Simulation summary

[HSE06 + spin-orbit coupling] FeSi-type RhSn: undoped carriers of each sign (300 K) = 4.9e+20 per cm³, undoped carriers of each sign (600 K) = 5.7e+20 per cm³, undoped carriers of each sign (900 K) = 6.9e+20 per cm³
[r2SCAN] tetragonal CeMnAsO in P4/nmm, #129, T = 300 K: cubic forces at classical thermal displacements percent of harmonic = 17, four phonon percent of heat carrying phonons scattering = 8, tunnelling percent of conductivity = 1
[r2SCAN+rVV10 with HSE06 band edges] strontium fluoride (111)/yttrium phosphate (100): valence offset (film less substrate) = -0.731 eV, conduction offset (film less substrate) = 0.469 eV
[r2SCAN] hexagonal Y2Fe6Co6P7 in P-6, #174: mean Bader charge (Y) = 1.71 e, mean Bader charge (Fe) = 0.41 e, mean Bader charge (Co) = -0.01 e, mean Bader charge (P) = -0.83 e
[r2SCAN] tetragonal Ga2AlPSb2 in I-4m2, #119: formation energy = 0.12 eV per atom
[r2SCAN] tetragonal Eu2VO4 in I4/mmm, #139: magnetic moment = 0.00 μB per atom
[SOGGA] trigonal CsRbCd2SbP in P-3m1, #164, in the unit cell of CsRbZn2SbP: density of states within about 0.4 eV of the Fermi level = 0.176 states/eV per atom
[r2SCAN] Cu2AlBS4 in I-4, at 300 K: frequency below which heat is carried (50%) = 42 cm-1, frequency below which heat is carried (90%) = 76 cm-1
[HSE06] triclinic C2H8ClN5O in P-1, #2: calculated band gap = 5.76 eV
[r2SCAN + spin-orbit coupling] orthorhombic HfZr2N4 in Cmcm, #63 (remark: The undoped crystal's own electrons and holes change the coefficient by 10 μV/K or more up to 10¹⁸ per cm³ at 300 K, up to 10¹⁹ at 600 K and up to 10²⁰ at 900 K, and the second set's often at heavier doping and lower temperature too. Those values, of which some even have their sign reversed, hang on the gap, and on giving electrons and holes the same relaxation time. r2SCAN usually makes a gap too narrow. HSE06 gives these bands a gap of 0.71 eV): undoped Seebeck coefficient with scattering by density of states (300 K) = -339 μV/K, undoped Seebeck coefficient with scattering by density of states (600 K) = -197 μV/K, undoped Seebeck coefficient with scattering by density of states (900 K) = -149 μV/K
[HSE06] orthorhombic In4AlP4Sb in Imm2, #44, +0.75% uniaxial strain parallel to [010] (remark: without LO-TO splitting): highest zone-center phonon = 397 cm⁻¹
[r2SCAN+rVV10] monoclinic TlSnBrF2 in P2_1/m, #11: electron mass (at 6° from [101]) = 0.43 m_e, electron mass (along b) = 0.54 m_e, electron mass (at 16° from [10−1]) = 0.97 m_e